Computed values

Formula	Symmetry	Case	Functional	Harmonic heat capacity at 298 K by a learned potential [J/(mol K)]	expt.
TiAl3-type Pd3Tl	I4/mmm	-	a learned potential, harmonic, at constant volume, on a structure that the potential relaxed and DFT didn't	96.4	-
potassium ferrite (KFeO2)	Pna2₁, No. 33	element: K	a learned potential, harmonic, at constant volume, on a structure that the potential relaxed and DFT didn't	81.6	-
GdMgIr2H4	Amm2	element: H	a learned potential, harmonic, at constant volume, on a structure that the potential relaxed and DFT didn't	120.8	-
LiRh6B4	P-6m2	-	a learned potential, harmonic, at constant volume, on a structure that the potential relaxed and DFT didn't	232	-
PtBaSb	P6₃/mmc, No. 194	element: Sb	a learned potential, harmonic, at constant volume, on a structure that the potential relaxed and DFT didn't	73.2	-
AgLi₂AsSe₄	I-42m, No. 121	-	a learned potential, harmonic, at constant volume, on a structure that the potential relaxed and DFT didn't	180.8	-
SrKAs	P6₃/mmc, No. 194	element: Sr	a learned potential, harmonic, at constant volume, on a structure that the potential relaxed and DFT didn't	72.9	-
Sr2Ge2F	C2/m	-	PET-MAD, harmonic, at constant volume, on a structure that the potential relaxed and DFT didn't	119.0	-
NaNbV2O8	C2/m	-	a learned potential, harmonic, at constant volume, on a structure that the potential relaxed and DFT didn't	223	-
Ba7Sr2CaO10	Pmm2	-	a learned potential, harmonic, at constant volume, on a structure that the potential relaxed and DFT didn't	458	-
ZnBa₂TeO₆	Fm-3m, No. 225	-	a learned potential, harmonic, at constant volume, on a structure that the potential relaxed and DFT didn't	201	-
PdAsS	P2₁3, No. 198	-	a learned potential, harmonic, at constant volume, on a structure that the potential relaxed and DFT didn't	68.7	-
Li17Sr2	R-3m	element: Sr	a learned potential, harmonic, at constant volume, on a structure that the potential relaxed and DFT didn't	435	-
NbNaSe₂	P6₃/mmc, No. 194	element: Nb	a learned potential, harmonic, at constant volume, on a structure that the potential relaxed and DFT didn't	92.4	-
cesium lead bromide (CsPbBr3)	Pnma, No. 62	-	a learned potential, harmonic, at constant volume, on a structure that the potential relaxed and DFT didn't	123.0	-
Na3GdO3	Pm-3m	-	a learned potential, harmonic, at constant volume, on a structure that the potential relaxed and DFT didn't	151.2	-
PbMn2O3(CO3)	P1	-	a learned potential, harmonic, at constant volume, on a structure that the potential relaxed and DFT didn't	177	-
Mg₄KB₃O₉	P2/c, No. 13	-	a learned potential, harmonic, at constant volume, on a structure that the potential relaxed and DFT didn't	269	-
GaLi₅Se₄	I-42m, No. 121	-	a learned potential, harmonic, at constant volume, on a structure that the potential relaxed and DFT didn't	220	-
NaPd2In	I4/mmm	-	a learned potential, harmonic, at constant volume, on a structure that the potential relaxed and DFT didn't	94.8	-
RbLiAl2Se4	Ima2	-	a learned potential, harmonic, at constant volume, on a structure that the potential relaxed and DFT didn't	180.0	-
OsSbP	P2₁/c, No. 14	element: Sb	a learned potential, harmonic, at constant volume, on a structure that the potential relaxed and DFT didn't	66.9	-
sodium tetrafluoroaluminate (NaAlF4)	I4₁/a, No. 88	-	a learned potential, harmonic, at constant volume, on a structure that the potential relaxed and DFT didn't	118.2	-
La₃C₄N₈I	P2₁/m, No. 11	-	a learned potential, harmonic, at constant volume, on a structure that the potential relaxed and DFT didn't	277	-
RuCoSb₂	P2₁/c, No. 14	element: Sb	a learned potential, harmonic, at constant volume, on a structure that the potential relaxed and DFT didn't	94.0	-
ReGdH₉	P-6m2, No. 187	element: H	a learned potential, harmonic, at constant volume, on a structure that the potential relaxed and DFT didn't	104	-
Y₂SeS₂	Fddd, No. 70	-	a learned potential, harmonic, at constant volume, on a structure that the potential relaxed and DFT didn't	115.5	-
ScMgCsTe₃	Cmcm, No. 63	element: Cs	a learned potential, harmonic, at constant volume, on a structure that the potential relaxed and DFT didn't	143.4	-
ScRe4Si2	Cmmm	element: Sc	a learned potential, harmonic, at constant volume, on a structure that the potential relaxed and DFT didn't	157.5	-
calcium ferrite (CaFe2O4)	Fd-3m, No. 227	-	a learned potential, harmonic, at constant volume, on a structure that the potential relaxed and DFT didn't	137.2	CaFe2O4 (Pnma): heat capacity 153.6 J/(mol K) (298 K)
ZrMg	Pm-3m, No. 221	-	a learned potential, harmonic, at constant volume, on a structure that the potential relaxed and DFT didn't	46.2	-
BeCaLi₂N₂	R-3m, No. 166	-	a learned potential, harmonic, at constant volume, on a structure that the potential relaxed and DFT didn't	106.8	-